Simulation summary

C7Y4 in P2_1/c
functional: r²SCAN
density: 4.58 g/cm³
energy above competing phases: -36 meV/atom
cohesive energy: 6.79 eV/atom

Sc4SnN2S in P-6m2
functional: GGA-PBEsol
bulk modulus: 131 GPa

LaP2Pd8 in C2/m
functional: r²SCAN
volume: 16.3 Å³ per atom

PbF2 in Fm-3m
functional: r²SCAN+rVV10
highest phonon at Γ with LO-TO splitting: 333 cm⁻¹
LO phonon at Γ: 333 cm⁻¹
experiment: zone-centre LO phonon = 340 cm⁻¹ (fluorite, 100 K)

ordered Hg0.5Cd0.5S in Pna2_1, T/K = 300
functional: r²SCAN+rVV10
lattice thermal conductivity (a): 0.66 W/(m K)
lattice thermal conductivity (b): 0.70 W/(m K)
lattice thermal conductivity (c): 0.75 W/(m K)

FeNbSe3 in P2_1/m
functional: r²SCAN+rVV10
exfoliation energy: 20.8 meV/Å²
exfoliation energy without the dispersion term: 4.54 meV/Å²

H6Mg2Ru in Fm-3m, neutral H vacancy defect, calculated in a cell of 72 atoms
functional: HSE
calculated gap between filled and empty levels: 1.374 eV
net spin moment of the cell: 1 μB
largest spin moment on one atom: 0.149 μB

Ga2La8Rh in C2/m
functional: r²SCAN
absorption of a small sphere in water (400 to 700 nm): 14 μm²/μm³
absorption of a small sphere in water (700 to 1350 nm): 3.9 μm²/μm³

O8P2PbTi in C2/c, positive charge carriers (holes)
functional: r²SCAN + spin-orbit coupling
Seebeck coefficient at 900 K (doping 1e+18 per cm³): 794 μV/K
Seebeck coefficient at 900 K (doping 1e+19 per cm³): 596 μV/K
Seebeck coefficient at 900 K (doping 1e+20 per cm³): 398 μV/K
Seebeck coefficient at 900 K (doping 1e+21 per cm³): 199 μV/K

Cl6K2Pu in C2/m
functional: r²SCAN+U
site moments (Pu): 3.86 μB

Ba2Cu2In in Immm
functional: HSE
calculated band gap: 0.00 eV

BaCa5Te6 in C2/m, Ba self-interstitial
functional: r²SCAN+rVV10 with HSE06 band edges
remark: further charges may be stable
transition level above valence band (+1/0): 2.04 eV
transition level below conduction band (+1/0): 0.22 eV

CaLa2In3 in P-3m1
functional: r²SCAN
reflectance (450 nm): 62 %
reflectance (550 nm): 65 %
reflectance (633 nm): 61 %
reflectance (650 nm): 60 %

ordered CdSiP0.5As1.5 in C2
functional: r²SCAN
lattice constant a: 12.24 Å
lattice constant b: 5.884 Å
lattice constant c: 5.844 Å
density: 4.790 g/cm³
mean distance to the nearest neighbour: 2.379 Å
β of the conventional cell: 117.9 °

potassium trichlorocuprate(I) in Pnma, positive charge carriers (holes)
functional: HSE06 + spin-orbit coupling
Seebeck coefficient at 600 K (doping 1e+18 per cm³): 807 μV/K
Seebeck coefficient at 600 K (doping 1e+19 per cm³): 609 μV/K
Seebeck coefficient at 600 K (doping 1e+20 per cm³): 411 μV/K
Seebeck coefficient at 600 K (doping 1e+21 per cm³): 214 μV/K

Au3Ga3Pd in C2/m
functional: r²SCAN
electrons per atom (filled shells, Ga 4p): 2.1
band centre from the Fermi level (filled shells, Ga 4p): -3.89 eV